Within HSE, the Ge 3d5/2 core level of Ag2GeS3 (Cmc21) is found to have a VBM-referenced binding energy (BE) of 29.86 eV.

Within r²SCAN, the O 1s core level of ferroelectric LiTaO3 (R3c) (reference: IrO2, in space group 136) is found to have a VBM-referenced binding energy (BE) of 527.67 eV, a XPS binding energy shift of -2.33 eV, an initial-state contribution to the core-level shift of -3.89 eV and a final-state contribution to the CLS of 1.56 eV.